Computed values

We ran MS0 on tetragonal GaPO4 [I-4] and found that its onset of strong absorption (10 per μm) is 6.877 eV, its reflectance at 589 nm is 4.411 %, its refractive index at 589 nm is 1.532, its extinction coefficient at 589 nm is 0.000, its refractive index at 193 nm is 1.795 and its extinction coefficient at 193 nm is 0.025. In the lab, GaPO4 (cristobalite type) shows a refractive index of 1.56 (at 589 nm).
We ran r²SCAN+rVV10 with HSE06 band edges on an Au(111) [Fm-3m] contact on BAs(111)B [F-43m], fit 2 (remark: this method failed a lab check: a barrier's change between two metals on one substrate) and found that its electron barrier is 1.54 eV and its hole barrier is 0.217 eV.
We ran r²SCAN+rVV10 shifted to the HSE06 gap on monoclinic CH3NH3AsO2·H2O [P21] and found that its refractive index at long wavelengths is 1.63, its electronic permittivity is 2.65, its refractive index at 589 nm is 1.65, its birefringence at long wavelengths is 0.060, its birefringence at 589 nm is 0.067 and its Abbe number is 41.
We ran r²SCAN on TaFeB4 [P6/mmm] and found that its volume is 8.6 Å³ per atom.
When F-43m SiGe(110) on Im-3 IrP3(110) is calculated with r²SCAN+rVV10 with HSE06 band edges, the valence offset (film less substrate) is -0.796 eV and the conduction offset (film less substrate) is -0.484 eV.
We ran HSE on the Hf 4f7/2 core level of Ba4HfO6 [R-3c] and found that its binding energy from the valence band top is 13.20 eV.
We ran HSE on monoclinic Rb2K3O3 [Cm] and found that its theoretical gap of one spin is 1.64 eV.
We ran r²SCAN+rVV10 on a film of PtGe(001) [Pnma] on Al2O3(100) [C2/m] and found that its shortest distance across is 2.55 Å and its interface dipole is 0.847 eV.
When tetragonal ZnBeSe2 [P-4m2] is calculated with r²SCAN, the shear modulus is 40.3 GPa, the Young's modulus is 102 GPa, the Poisson ratio is 0.26, the density is 4.85 g/cm³, the hydrostatic bulk modulus is 71.9 GPa and the universal anisotropy index is 0.50.
We ran r²SCAN on tetragonal V4PtZn [P4/mmm] and found that its lowest optical phonon at the zone centre (negative if imaginary) is 59.71 cm⁻¹.
When tetragonal Fe4PdAl5 [P4/mmm] is calculated with r²SCAN, the elastic constant (C11) is 175 GPa, the elastic constant (C12) is 78.3 GPa, the elastic constant (C13) is 100 GPa, the elastic constant (C33) is 228 GPa, the elastic constant (C44) is 112 GPa and the elastic constant (C66) is 134 GPa.
We ran r²SCAN+rVV10 shifted to the HSE06 gap on monoclinic Mg3Sb2 [C2/m] and found that its refractive index at long wavelengths is 3.32, its electronic permittivity is 11.0, its refractive index at 589 nm is 4.24, its birefringence at long wavelengths is 0.218, its birefringence at 589 nm is 0.514 and its onset of direct absorption at 1 per μm is 1.64 eV.
We ran SevenNet-l3i5 (machine-learned potential) on monoclinic Li2AlGaI8 [C2] (-0.75% strain applied along the [001] axis) and found that its energy relative to the unstrained cell is 0.036 meV/atom and its uniaxial stress, positive in tension is -0.035 GPa.
We ran r²SCAN on Ti6Rh2Al [C2/m] and found that its elastic constant (C46) is -5.8 GPa.
We ran r²SCAN on orthorhombic Ag7S2ClF2 [Imm2] and found that its electrons per atom (filled shells, F 2p) is 5.7 and its band centre from the valence band top (filled shells, F 2p) is -3.77 eV.
We ran r²SCAN on tetragonal SrPdAuSn2 [P4/nmm] and found that its electrons per atom (filled shells, Pd 4d) is 9.4, its band centre from the Fermi level (filled shells, Pd 4d) is -3.42 eV, its electrons per atom (filled shells, Au 5d) is 9.7, its band centre from the Fermi level (filled shells, Au 5d) is -4.82 eV, its electrons per atom (filled shells, Sn 5s) is 1.6 and its band centre from the Fermi level (filled shells, Sn 5s) is -7.48 eV.